{"compound": "MgMn₄O₈", "space_group": "Pc", "method": "r2SCAN+U", "pressure derivative of the band gap [meV/GPa]": -7.6, "calculated hydrostatic deformation potential of the gap (dE_g/dlnV) [eV]": 1.02, "calculated aV (lowest direct gap) [eV]": 1.03, "d ln μ/d ln V of the magnetic moment μ": 0.31, "bulk modulus [GPa]": 135}
{"compound": "Ca₂Ge", "space_group": "Pnma", "method": "r²SCAN", "pressure derivative of the band gap [meV/GPa]": -48.9, "calculated hydrostatic deformation potential of the gap (dE_g/dlnV) [eV]": 1.83, "calculated aV (lowest direct gap) [eV]": 1.83, "bulk modulus [GPa]": 37.5}
{"compound": "C₁₄H₁₄S₂", "space_group": "P2₁", "method": "r2SCAN+rVV10", "pressure derivative of the band gap [meV/GPa]": -66.2, "calculated hydrostatic deformation potential of the gap (dE_g/dlnV) [eV]": 0.67, "calculated aV (lowest direct gap) [eV]": 0.63, "bulk modulus [GPa]": 10.2}
{"compound": "melilite-type Sr₂ZnGe₂OS₆", "method": "r²SCAN", "pressure derivative of the band gap [meV/GPa]": 40.2, "calculated hydrostatic deformation potential of the gap (dE_g/dlnV) [eV]": -1.99, "calculated aV (lowest direct gap) [eV]": -1.99, "bulk modulus [GPa]": 49.5}
{"compound": "BeGeSb₂", "space_group": "I4̄2d", "method": "r2SCAN+rVV10", "pressure derivative of the band gap [meV/GPa]": -32.4, "calculated hydrostatic deformation potential of the gap (dE_g/dlnV) [eV]": 1.94, "calculated aV (lowest direct gap) [eV]": 1.81, "bulk modulus [GPa]": 60.0}
{"compound": "TiSn₃O₈", "space_group": "Immm", "method": "r²SCAN", "pressure derivative of the band gap [meV/GPa]": 20.1, "calculated hydrostatic deformation potential of the gap (dE_g/dlnV) [eV]": -4.22, "bulk modulus [GPa]": 210}
{"compound": "SrAg₂V₄O₁₂", "space_group": "P4/nbm", "method": "r²SCAN", "pressure derivative of the band gap [meV/GPa]": -69.0, "calculated hydrostatic deformation potential of the gap (dE_g/dlnV) [eV]": 4.09, "calculated aV (lowest direct gap) [eV]": 4.09, "bulk modulus [GPa]": 59.3}
{"compound": "Ca₄SnS₅", "space_group": "I4/mmm", "method": "r²SCAN", "pressure derivative of the band gap [meV/GPa]": -56.4, "calculated hydrostatic deformation potential of the gap (dE_g/dlnV) [eV]": 3.42, "calculated aV (lowest direct gap) [eV]": 3.42, "bulk modulus [GPa]": 60.7}
{"compound": "Ba₂SiTe₄", "space_group": "P2₁/m", "method": "r2SCAN+rVV10", "pressure derivative of the band gap [meV/GPa]": -79.3, "calculated hydrostatic deformation potential of the gap (dE_g/dlnV) [eV]": 2.05, "calculated aV (lowest direct gap) [eV]": 2.23, "bulk modulus [GPa]": 25.9}
{"compound": "MoSeS", "space_group": "P3̄m1", "method": "r2SCAN+rVV10", "pressure derivative of the band gap [meV/GPa]": -94.7, "calculated hydrostatic deformation potential of the gap (dE_g/dlnV) [eV]": 3.78, "calculated aV (lowest direct gap) [eV]": -0.70, "bulk modulus [GPa]": 39.9}
{"compound": "BaPtSeO₆", "space_group": "P312", "method": "r²SCAN", "pressure derivative of the band gap [meV/GPa]": 32.1, "calculated hydrostatic deformation potential of the gap (dE_g/dlnV) [eV]": -3.42, "calculated aV (lowest direct gap) [eV]": -3.70, "bulk modulus [GPa]": 106}
{"compound": "C₁₈H₂₀Cl₆N₂Si₂", "space_group": "P1̄", "method": "r2SCAN+rVV10", "pressure derivative of the band gap [meV/GPa]": -162, "calculated hydrostatic deformation potential of the gap (dE_g/dlnV) [eV]": 1.53, "calculated aV (lowest direct gap) [eV]": 1.40, "bulk modulus [GPa]": 9.4}
{"compound": "BaCe2O4", "space_group": "Pnma", "method": "r2SCAN+U", "pressure derivative of the band gap [meV/GPa]": -37.3, "calculated hydrostatic deformation potential of the gap (dE_g/dlnV) [eV]": 3.48, "calculated aV (lowest direct gap) [eV]": 3.37, "d ln μ/d ln V of the magnetic moment μ": 0.07, "bulk modulus [GPa]": 93.3}
{"compound": "Rb3VCl6", "space_group": "C2/c", "method": "r2SCAN+U+rVV10", "pressure derivative of the band gap [meV/GPa]": -43.6, "calculated hydrostatic deformation potential of the gap (dE_g/dlnV) [eV]": 0.94, "calculated aV (lowest direct gap) [eV]": 0.94, "d ln μ/d ln V of the magnetic moment μ": 0.03, "bulk modulus [GPa]": 21.5}
{"compound": "BaSn(OH)₆", "space_group": "P2₁/c", "method": "r²SCAN", "pressure derivative of the band gap [meV/GPa]": 33.1, "calculated hydrostatic deformation potential of the gap (dE_g/dlnV) [eV]": -1.45, "calculated aV (lowest direct gap) [eV]": -1.53, "bulk modulus [GPa]": 43.7}
{"compound": "SrTeSe₃", "space_group": "Pnma", "method": "r2SCAN+rVV10", "pressure derivative of the band gap [meV/GPa]": -1.5, "calculated hydrostatic deformation potential of the gap (dE_g/dlnV) [eV]": 0.07, "calculated aV (lowest direct gap) [eV]": 0.82, "bulk modulus [GPa]": 50.3}
{"compound": "Sr₂MgAs₂", "space_group": "Ibam", "method": "r2SCAN+rVV10", "pressure derivative of the band gap [meV/GPa]": -40.6, "calculated hydrostatic deformation potential of the gap (dE_g/dlnV) [eV]": 1.84, "calculated aV (lowest direct gap) [eV]": 1.84, "bulk modulus [GPa]": 45.4}
{"compound": "CaMnPH", "space_group": "P4/nmm", "method": "r²SCAN", "pressure derivative of the band gap [meV/GPa]": -52.5, "calculated hydrostatic deformation potential of the gap (dE_g/dlnV) [eV]": 2.77, "d ln μ/d ln V of the magnetic moment μ": 0.42, "bulk modulus [GPa]": 52.7}
{"compound": "SrAgAsO₄", "space_group": "Cmcm", "method": "r²SCAN", "pressure derivative of the band gap [meV/GPa]": -1.3, "calculated hydrostatic deformation potential of the gap (dE_g/dlnV) [eV]": 0.11, "calculated aV (lowest direct gap) [eV]": -1.03, "bulk modulus [GPa]": 85.5}
{"compound": "CrSbS", "space_group": "P213", "method": "r²SCAN", "pressure derivative of the band gap [meV/GPa]": 31.7, "calculated hydrostatic deformation potential of the gap (dE_g/dlnV) [eV]": -2.59, "calculated aV (lowest direct gap) [eV]": -1.54, "d ln μ/d ln V of the magnetic moment μ": 0.57, "bulk modulus [GPa]": 81.5}
{"compound": "C4H8Cl2GeO2", "space_group": "C2/c", "method": "r2SCAN+rVV10", "pressure derivative of the band gap [meV/GPa]": -102, "calculated hydrostatic deformation potential of the gap (dE_g/dlnV) [eV]": 1.43, "calculated aV (lowest direct gap) [eV]": 1.64, "bulk modulus [GPa]": 14.0}
{"compound": "ordered Mg₀.₅Hg₀.₅Se", "space_group": "I4̄2d", "method": "r2SCAN+rVV10", "pressure derivative of the band gap [meV/GPa]": 56.0, "calculated hydrostatic deformation potential of the gap (dE_g/dlnV) [eV]": -2.89, "calculated aV (lowest direct gap) [eV]": -2.89, "bulk modulus [GPa]": 51.6}
{"compound": "Al₂O₃", "space_group": "C2/m", "method": "r²SCAN", "pressure derivative of the band gap [meV/GPa]": 46.6, "calculated hydrostatic deformation potential of the gap (dE_g/dlnV) [eV]": -10.0, "bulk modulus [GPa]": 215, "observed": "Al2O3 (phase not stated): bulk modulus 255 GPa"}
{"compound": "WP₂O₇", "space_group": "P2₁", "method": "r2SCAN+U", "pressure derivative of the band gap [meV/GPa]": 0.4, "calculated hydrostatic deformation potential of the gap (dE_g/dlnV) [eV]": -0.02, "calculated aV (lowest direct gap) [eV]": -0.98, "d ln μ/d ln V of the magnetic moment μ": 0.05, "bulk modulus [GPa]": 57.7}